At the r2SCAN+rVV10 level, Sr3CaTe4 [Cmmm] shows a phonon contribution to the entropy (T = 50 K) of 57.6 J/(mol K), a phonon contribution to the entropy (T = 100 K) of 152.0 J/(mol K), a phonon contribution to the entropy (T = 200 K) of 276.0 J/(mol K), a phonon contribution to the entropy (T = 298 K) of 352.8 J/(mol K), a phonon contribution to the entropy (T = 600 K) of 490.4 J/(mol K) and a phonon contribution to the entropy (T = 1000 K) of 592.0 J/(mol K).